| Compound | Space group | System | Method | Remark | Result | experimental value |
|---|---|---|---|---|---|---|
| Ba5Ru2O9Br2 | P63/mmc | - | r²SCAN | - | E_hull 0.0 meV/atom; crystal binding energy relative to isolated atoms 5.19 eV/atom; density ρ 5.19 g/cm^3 | - |
| NaLiNpS3 | P21/m | - | r²SCAN | - | volume per atom 21.9 Å³/atom | - |
| RbBiV2O6 | I-42m | - | LDA | doubtful: it includes the strain energy of another functional's geometry | ΔEf -2.16 eV/atom | - |
| Pt2Al3Si | Pn-3m | - | PBEsol | - | rigidity modulus 45 GPa; elastic modulus (E) 124 GPa | - |
| cesium bismuth protactinium sulfide (Cs2Bi2PaS6) | C2/m, #12 | - | r²SCAN+rVV10 shifted to the HSE06 gap | - | index of refraction at 589 nm for light polarized perpendicular to the ab-plane 2.30; index of refraction for a-polarized light (589 nm) 2.60; index of refraction for b-polarized light (589 nm) 2.62 | - |
| yttrium silver aluminum silicide (Y3AgAl3Si2) | P-62m, #189 | - | r²SCAN | - | unscreened Drude plasma energy 3.30 eV; minimum Drude plasma frequency over polarization directions 2.51 eV; energy of the lowest plasmon mode 14.86 eV; solar absorptance of an opaque sample 44 %; visible light transmission (VLT) through a 10 nm film 21 %; width of the hyperbolic region 0.00 eV | - |
| Ni3ZnC | Pm-3m | (111) surface, no spin | r²SCAN | - | workfunction 5.24 eV | - |
| cubic LiI(110) on top of tetragonal ZrSiO4(100) | - | - | r²SCAN+rVV10 | - | work per unit area to separate the interface into two free surfaces 0.97 J/m^2; shortest interatomic distance across the interface 1.86 Å; interface dipole 0.02 eV | - |
| nickel sulfide (Ni3S4) | C2/m, #12 | - | r²SCAN | - | plasma frequency 3.15 eV; √⟨v_F²⟩ 3.41 ×10⁵ m/s; product of electrical resistivity ρ and carrier mean free path λ 18.1 ×10⁻¹⁶ Ω m²; minimum plasma frequency 2.99 eV; ħω_p (max) 3.28 eV; resistivity scaling figure of merit ρλ for the best axis 16.6 ×10⁻¹⁶ Ω m² | - |
| ZrGa2-type TiAl2 | - | lithium incorporated on the aluminum sublattice (site 1 of 3), 1 in 24 | HSE06 | - | density of states N(E) averaged over approximately EF ± 0.4 eV 0.370 states/eV per atom | - |
| barium indium phosphide (Ba3In2P4) | C2/c, #15 | chromium incorporated on the indium sublattice | r²SCAN+rVV10 with HSE06 band edges | - | charge-state transition level (1+/0) referenced to the VBM 0.67 eV; charge-state transition level (1+/0) under the CBM 1.15 eV; charge-state transition level (0/1−) referenced to the VBM 0.96 eV; charge-state transition level (0/1−) under the CBM 0.86 eV; charge-state transition level (1−/2−) referenced to the VBM 1.31 eV; charge-state transition level (1−/2−) under the CBM 0.51 eV | - |
| NaLaZr2O6 | R3 | -2.25% uniaxial strain along [1-100] | r²SCAN | - | volume per atom 13.5 Å³/atom | - |
| LiY3Te4 | I4/mmm | (100) surface | PBEsol | - | workfunction 3.12 eV | - |
| beryllium arsenide (BeAs2) | C2/c, #15 | - | r²SCAN + SOC | - | VB spin splitting 0.00 meV; k-linear spin-splitting coefficient of the valence band 0.00 eV Å; conduction-band spin splitting Δc 0.00 meV; spin-splitting parameter α of the conduction band 0.00 eV Å | - |
| SrGa2As2O7 | R32, #155 | erbium incorporated on the strontium sublattice | HSE06 | The perfect crystal gains by a distortion that a defect or a carrier set off in another calculation, so it is probably unstable at 0 K, and these numbers are for the undistorted form; 4f levels left out | charge-state transition level (1+/0) referenced to the VBM 3.86 eV; charge-state transition level (1+/0) under the CBM 1.52 eV; charge-state transition level (0/1−) referenced to the VBM 4.09 eV; charge-state transition level (0/1−) under the CBM 1.29 eV | - |
| strontium copper zinc arsenide (Sr3Cu2Zn2As4) | P-3m1, #164 | (10-11) slab, top layer Sr (out of SrAs), then Cu, As (out of SrAs) and As | r²SCAN | - | average surface stress (fxx + fyy)/2 (positive in tension) -0.3 N/m | - |
| YRh2Zn2 intermetallic | P4/mbm, #127 | - | r²SCAN | - | incompressibility 141 GPa | - |
| CoPt2 intermetallic | I4/mmm, #139 | - | r²SCAN | - | electric field gradient Vzz at Co -6.28 ×10²¹ V/m²; quadrupole asymmetry parameter for cobalt 0.00; absolute value of eQV_zz/h at the cobalt nucleus 63.8 MHz; highest NQR transition frequency for Co 13.7 MHz | - |
| KAgSbSe3 | P21/m, #11 | - | r²SCAN+rVV10 | - | plasma frequency 1.62 eV; √⟨v_F²⟩ 2.24 ×10⁵ m/s; product of electrical resistivity ρ and carrier mean free path λ 44.1 ×10⁻¹⁶ Ω m²; minimum plasma frequency 0.93 eV; ħω_p (max) 2.18 eV; resistivity scaling figure of merit ρλ for the best axis 24.3 ×10⁻¹⁶ Ω m² | - |
| FeIr3 | P4/mmm | - | vdW-DF-C09 | - | density of states N(E) averaged over approximately EF ± 0.4 eV 1.079 states/eV per atom; max. atomic spin moment ms 2.234 μ_B | - |
| Ca3Ga2Ge3O12 | Ia-3d | - | r²SCAN | - | incompressibility 148 GPa | bulk modulus = 165 GPa (garnet, single crystal, from measured elastic constants, Brillouin scattering) |
| manganese fluoride (MnF3) | Pm-3m, #221 | - | HSE06 | - | largest absolute integrated magnetization in any Mn atomic sphere 3.48 μ_B | MnF3 (monoclinic, C2/c): ordered moment = 4 μB (for Mn, 4.2 K) |
| scandium magnesium germanide (Sc2Mg3Ge) | Pm, #6 | - | PBEsol | doubtful: it relaxed to a cell whose proportions differ from the given one's by over 8% | density of states N(E) averaged over approximately EF ± 0.2 eV 0.899 states/eV per atom | - |
| KNaGeO3 | Pna21 | - | r²SCAN | signs depend on the cell's orientation | second-order nonlinear coefficient d32 0.48 pm/V; second-order nonlinear coefficient d31 0.04 pm/V; second-order nonlinear coefficient d33 0.02 pm/V | - |